DFT results

When NH4TlCl4 (I41/a, #88) is calculated with r²SCAN+rVV10, the E(VB) − E(VB−1) is 0.00 eV.

When Y2Zn6In (P-3m1, #164) is calculated with r2SCAN, the Y 4d orbital occupancy per atom is 2.6, the occupied Y 4d band center relative to the Fermi level is -2.02 eV, the Zn 3d orbital occupancy per atom is 10, the occupied Zn 3d band center relative to the Fermi level is -7.55 eV, the In 5s orbital occupancy per atom is 1.3 and the occupied In 5s band center relative to the Fermi level is -6.30 eV.